Computed values

With PBEsol, we obtain for AgBiF4 (No. 109) a unit cell volume (Z = 4) of 435.6 Å³.

Calculations on CsUAuTe3 (No. 63) with r2SCAN yield a unit cell volume (Z = 4) of 875.1 Å³ and a volume per atom of 36.46 Å³.

Calculations on AlGaO3 (No. 148) with PET-OMat-S (machine-learned potential) yield a unit cell volume (hexagonal axes, 30 atoms) of 282.3 Å³.

Calculations on ordered ZnSe0.5Te0.5 (No. 156) with PET-MAD-S 1.6 (machine-learned potential) yield a unit cell volume of 102.5 Å³ and a number of atoms in the cell of 4.

With r2SCAN+D3(BJ), we obtain for ordered Hf0.5Zr0.5S0.5Se1.5 (No. 6) a unit cell volume (6 atoms) of 147.9 Å³.

Calculations on Mg2ScSn3 (No. 65) with LDA yield a unit cell volume (12 atoms) of 260.7 Å³.

With PBEsol, we obtain for AuGa2AlAs4 (No. 121) a unit cell volume (16 atoms) of 367.6 Å³.

Calculations on La4Ir11 (No. 164) with r2SCAN+rVV10 yield a unit cell volume of 552.9 Å³, a number of atoms in the cell of 30 and a volume per atom of 18.43 Å³.